Ca2SCl2 [R-3m], sheet, 2 layers
functional: r2SCAN+D3(BJ)
surface electron affinity χ: 3.22 eV

BaAuSbTe3 [P21/m], (11-1) surface, ending in 2 Te over Au, from the bulk band edges
functional: HSE06
surface electron affinity χ: 4.07 eV

ZrSSe [P2/m], sheet, 4 layers
functional: vdW-DF
surface electron affinity χ: 5.36 eV

CdLiPSe4(1 0 0) surface [I-4, tetragonal], film thickness 9.3 Å
functional: HISS+SOC
surface electron affinity χ: 3.44 eV

AlBiO4(0 1 0) surface [Cmmm, orthorhombic], top layer O, then BiAlO2, from the bulk band edges
functional: HSE06
surface electron affinity χ: 7.51 eV

ZnIn2Se4 (zinc indium selenide) [I-4, tetragonal], (1 0 0) slab, top layer Se, then Se and ZnIn2, from the bulk band edges
functional: r2SCAN+rVV10
surface electron affinity χ: 5.14 eV

ordered ZnTe0.5S0.5(0 1 0) surface [Cm, monoclinic], top layer Zn2TeS, then Zn2TeS, from the bulk band edges
functional: HSE06
surface electron affinity χ: 3.58 eV

Zn4Ta2O9 [P-3c1], (0001) surface, ending in Zn over 3 O, from the bulk band edges
functional: r2SCAN
surface electron affinity χ: 2.63 eV

O6Sc3Y(1 1 0) surface [Ia-3, cubic], top layer ScO, then O and Sc2O2, from the bulk band edges
functional: r2SCAN
surface electron affinity χ: 1.66 eV

BeGeNa2O4(0 0 1) surface [P2_1/c, monoclinic], top layer O, then Be, from the bulk band edges
functional: r2SCAN
surface electron affinity χ: 1.78 eV

F6MnSnZn(10-10) surface [P-31c, trigonal], top layer Zn (out of ZnMn), then half a plane of F, half a plane of F, Mn (out of ZnMn) and Sn2F4, from the bulk band edges
functional: HSE06
surface electron affinity χ: 2.66 eV

ordered Mg0.8Cd0.2S(0 0 1) surface [I-4m2, tetragonal], top layer half a plane of Cd, then S, from the bulk band edges
functional: HSE06
surface electron affinity χ: 2.84 eV

Ni4TiGeO8 [F-43m], (311) surface, ending in half a plane of Ni over 4 O and Ti, from the bulk band edges
functional: HSE06
surface electron affinity χ: 2.37 eV

AsBa2NZn(1 0 -1) surface [P2_1/m, monoclinic], top layer As, then Ba, from the bulk band edges
functional: r2SCAN+rVV10
surface electron affinity χ: 2.25 eV

CaSn2Te3, (001) film, about 13 Å thick ({110} on the underlying cubic axes), with Se for the outermost Te
functional: optB88-vdW
electron affinity χ: 4.48 eV

H6Na2O6Pt [P-3, trigonal], 2D slab, layer number N = 1
functional: r2SCAN+rVV10
surface electron affinity χ: 1.50 eV

xenotime yttrium phosphate(1 0 1) surface [I4_1/amd, tetragonal], top layer Y, then 2 O, from the bulk band edges
functional: r2SCAN
surface electron affinity χ: -1.07 eV

Ru3Sb2Zr2(01-15) surface [R3m, rhombohedral], top layer Sb, then Ru, from the bulk band edges
functional: HSE06
surface electron affinity χ: 3.02 eV

scheelite LuNbO4 [I41/a], (112) surface, ending in O over 2 O, from the bulk band edges
functional: HSE06
surface electron affinity χ: 3.21 eV

ordered SrTe0.2Se0.8(1 1 0) surface [I4/m, tetragonal], top layer SrSe, then SrSe and SrSe, from the bulk band edges
functional: r2SCAN+rVV10
surface electron affinity χ: 2.24 eV

B3GaN2P2, 2D slab, uniaxially strained in-plane by -2%, normal to a shortest lattice vector
functional: r2SCAN
electron affinity χ: 3.47 eV

Cr2O14P4Sr(0 0 1) surface [P-1, triclinic], top layer half a plane of SrCr, then O, from the bulk band edges
functional: r2SCAN+U
surface electron affinity χ: 1.61 eV

GaMoO5Sr(1 1 0) surface [C2/c, monoclinic], top layer O, then Sr, from the bulk band edges
functional: r2SCAN+U
surface electron affinity χ: 3.21 eV

Cr2(SO4)3 (chromium(III) sulfate) [R-3, rhombohedral], (01-12) slab, top layer O, then O and O, from the bulk band edges
functional: r2SCAN+U
surface electron affinity χ: 5.45 eV

Se8Sn3Te [R-3m, rhombohedral], 2D slab, 2-layer-thick film
functional: rVV10
surface electron affinity χ: 5.77 eV

Ag2F4O2Ru(2 0 -1) surface [C2/m, monoclinic], top layer 2 F, then Ag, from the bulk band edges
functional: HSE06
surface electron affinity χ: 6.43 eV

BaNd2PtO5 [P4/mbm], (100) surface, ending in Nd over 2 O, from the bulk band edges
functional: r2SCAN
remark: The ionisation energy lies outside the usual range, so it may be wrong; 4f levels left out
surface electron affinity χ: -1.43 eV

layered perovskite lanthanum dititanate(0 0 1) surface [P2_1, monoclinic], top layer O, then O, La, O, O and La, from the bulk band edges
functional: HSE06
surface electron affinity χ: 3.05 eV

Hf2Ru3Sb2(10-11) surface [R3m, rhombohedral], top layer Hf, then Ru, Sb, Ru, Hf and Ru, from the bulk band edges
functional: HSE06
surface electron affinity χ: 2.16 eV

ScSe2(0 1 0) surface [P-1, triclinic], top layer Se, then Se and Sc, from the bulk band edges
functional: HSE06
surface electron affinity χ: 4.68 eV

NiGa2O4 (nickel gallate) [P4_122, tetragonal], (1 1 0) slab, top layer half a plane of Ga, then NiGaO4, Ga, NiGaO4, Ga, NiGaO4 and Ga, from the bulk band edges
functional: HSE06
surface electron affinity χ: 3.19 eV

As3LaSi(1 1 0) surface [Pna2_1, orthorhombic], top layer La, then LaAs, from the bulk band edges
functional: HSE06
surface electron affinity χ: 4.03 eV